Compound, Space group, System, Theory, Remark, Result
Sr2RhAs, Amm2, -, r2SCAN+rVV10, -, Sr 4d partial density of states at the Fermi level per eV per Sr atom 0.19; Rh 4d partial density of states at the Fermi level per eV per Rh atom 0.41; As 4s partial density of states at the Fermi level per eV per As atom 0.002; As 4p partial density of states at the Fermi level per eV per As atom 0.29
orthorhombic Mn2B, Fddd, -, r2SCAN+DMFT at 600 K with a fixed double counting, -, relative DMFT spectral weight of the magnetic ions at the poorer gap edge (taken as 0 for no gap or a gap set by a wide band) 0.00 %
Tb3FeAlS7, P63, -, r2SCAN shifted to the HSE06 gap, -, n_∞ 2.40; high-frequency dielectric constant 5.74; index of refraction at 589 nm 2.49; static electronic birefringence 0.039; Δn(589 nm) 0.058; photon energy hν at the 1 per micron onset of direct absorption 2.85 eV
C₁₈H₁₄N₂O₄Zn, "C2/c, monoclinic", -, r2SCAN+rVV10, -, V/N 10.4 Å3/atom
Li2TeS4, I-42m, -, r2SCAN+rVV10, -, m_e* 1.26 m0
NaAg₂MnBr₆, "R3, rhombohedral", -, r2SCAN+U+rVV10, -, avg. Bader charge (Na) 0.87 e; avg. Bader charge (Ag) 0.61 e; avg. Bader charge (Mn) 1.37 e; avg. Bader charge (Br) -0.58 e
V₅Mn₄FeCu₂, "Pmma, orthorhombic", -, r2SCAN, -, bulk modulus 107 GPa
Ti4ZnInN2, P-6m2, -, r2SCAN, -, DOS(E_F) 0.49 per eV per atom
C₈H₈O₂, "P2₁/c, monoclinic", "substitutional N on the O site, 4e (0.24, 0.72, 0.47)", r2SCAN+rVV10 with HSE06 band edges, -, "ZPL (h⁺ capture at q = -1) 2.06 eV; lattice reorganization energy λ (h⁺ capture, initial q = -1) 0.76 eV; mean phonon energy E_ph for capture of a hole by the -1 charge state 57 meV; classical activation barrier to radiationless hole capture at a centre of charge -1 0.56 eV; peak emission energy E_em for hole capture at charge -1 (if radiative) 1.30 eV; emission linewidth at 300 K for hole capture by the -1 charge state 0.55 eV"
Sn2VF8, C2/m, -, r2SCAN+U+rVV10, -, net spin moment 0.09 μB/atom
Pa₃TeI₇, "P3m1, trigonal", -, r2SCAN+rVV10, -, E above hull 54 meV atom⁻¹; crystal binding energy relative to isolated atoms 4.07 eV per atom; density 6.57 g/cc; ΔE_f with SOC -1.027 eV per atom
K₂UWO₆, "I4/mmm, tetragonal", -, r2SCAN+U, -, VB1–VB2 splitting in the spin channel of the VBM 0.75 eV
WTiMo₂S₈, "Imm2, orthorhombic", "neutral Mo vacancy, 24-atom simulation cell", r2SCAN+rVV10, "doubtful: the cell, or its vacuum, may be too small for this result", N(E) within ~0.4 eV of E_F 0.405 states/eV per atom
Ag₄TiTe₄, "I-42m, tetragonal", -, optB88-vdW, -, V/N 29.6 Å3/atom
SrGaSn₂, "C2/c, monoclinic", -, r2SCAN, -, computed E_g (with SOC) 0.00 eV
RaAgAmTe₃, "Cmcm, orthorhombic", -, r2SCAN+rVV10, -, mean energy of the filled tellurium 5s states measured from the Fermi level -10.53 eV; Te 5p PDOS per atom integrated over occupied states 4.7; mean energy of the filled tellurium 5p states measured from the Fermi level -2.05 eV
α-platinum dioxide, "P6₃mc, hexagonal", Li at an interstitial site, HSE06, further charges may be stable, transition level ε(+/0) measured from the VBM 2.56 eV; transition level ε(+/0) measured down from the CBM 0.48 eV
baddeleyite (zirconia), -, substitutional Ca on the Zr site neighboring substitutional Si on the Zr site, PBE0, -, "binding energy E_b (Ca_Zr²⁻ + Si_Zr⁰ -> (Ca_Zr–Si_Zr)²⁻, > 0 is attractive) 0.60 eV"
C₁₁H₁₂O₅S, "P-1, triclinic", -, r2SCAN+rVV10, -, E above hull 195 meV atom⁻¹; crystal binding energy relative to isolated atoms 4.87 eV per atom; density 1.59 g/cc
ε1-copper germanide, -, -, r2SCAN, -, imaginary part of the dielectric function at 633 nm 15
WSTe, -, "sheet, two layers, parallel, S over Te", LDA, doubtful, E_vac − E_VBM 3.35 eV
RbAu₂PSe₄, "I222, orthorhombic", "(010) surface plane, 12.0 Å thick film", HISS, -, surface electron affinity 3.18 eV
Ba₂Au₄GeSi₃, "P-4m2, tetragonal", -, r2SCAN, -, "free-carrier plasma energy without interband screening 4.86 eV; minimum principal-axis bare plasma energy ħω_p,min 3.40 eV; lowest plasmon energy 12.16 eV; Q_LSP (−ε′/ε″) at 633 nm 0.34; solar absorptivity of the opaque material 39 %; visible light transmittance of a 10 nm film 34 %"
Al₂PAsO₈, "Cmmm, orthorhombic", -, LDA, doubtful: it includes the strain energy of another functional's geometry, enthalpy of formation -2.53 eV per atom
ScRuH₃, "Cmc2₁, orthorhombic", -, r2SCAN shifted to the HSE06 gap, -, n_∞ 3.61; high-frequency dielectric constant 13.0; index of refraction at 589 nm 4.30; static electronic birefringence 0.206; Δn(589 nm) 0.113; photon energy hν at the 1 per micron onset of direct absorption 1.71 eV
ZrIn₂Ga, "P4/mmm, tetragonal", -, PET-OMAD-S (machine-learned potential), -, elastic stiffness constant C44 43.31 GPa; Poisson's ratio (Voigt–Reuss–Hill average) 0.304; aggregate compressional wave velocity V_P 4.251 km s⁻¹; polycrystalline shear wave velocity 2.257 km s⁻¹; elastic Debye temperature θ_D 276.5 K
Ca₄Rh₄Si₃, "C2/c, monoclinic", -, r2SCAN, -, Rh 4d PDOS per atom integrated over occupied states 8.7; mean energy of the filled rhodium 4d states measured from the Fermi level -2.44 eV; Si 3p PDOS per atom integrated over occupied states 3.2; mean energy of the filled silicon 3p states measured from the Fermi level -3.03 eV
MoReSi₂, "P2₁, monoclinic", -, r2SCAN, -, density 10.11 g/cc; energy above the lowest-energy combination of other phases 81 meV atom⁻¹; crystal binding energy relative to isolated atoms 5.90 eV per atom; N(E_F) 0.59 per eV per atom
Rh₃CuAl₄, "Pmmm, orthorhombic", -, r2SCAN, -, "free-carrier plasma energy without interband screening 4.92 eV; minimum principal-axis bare plasma energy ħω_p,min 4.22 eV; lowest plasmon energy 19.75 eV; Q_LSP (−ε′/ε″) at 633 nm 0.50; solar absorptivity of the opaque material 40 %; visible light transmittance of a 10 nm film 36 %"
α-silver antimony sulfide, "C2/c, monoclinic", "(101) surface plane, half a plane of Ag termination above S, from the bulk band edges", r2SCAN, -, surface electron affinity 3.54 eV
ScMn₃C, "Pm-3m, cubic", -, r2SCAN + spin-orbit coupling, -, MAE/V -0.78 MJ/m³; magneto-crystalline anisotropy energy E_MCA -0.11 meV per magnetic atom
CsRbH₄P₂, "Pm, monoclinic", -, r2SCAN+rVV10, -, enthalpy of formation -0.36 eV per atom